With r2SCAN+rVV10, we obtain for Na2CaZrSe4 in P2/m an energy of formation of -1.72 eV per atom.